| crystal | symmetry | theory | result |
|---|---|---|---|
| triclinic Fe<sub>11</sub>O<sub>12</sub> | P-1 | r²SCAN+U | unit cell volume (23 atoms) 237.6 Å³ |
| hexagonal Ge<sub>2</sub>Y | P6/mmm | DFT-PBEsol | cell volume (Z = 1) 62.97 Å³ |
| trigonal AuPd<sub>5</sub>Sn<sub>6</sub> | P-3m1 | PET-OMat-S (machine-learned potential) | volume of the unit cell (Z = 1) 254.1 Å³ |
| orthorhombic AsO<sub>4</sub>Ta | Cmcm | CHGNet 0.3.0 (machine-learned potential) | conventional cell volume 335.6 Å³; number of formula units Z 4 |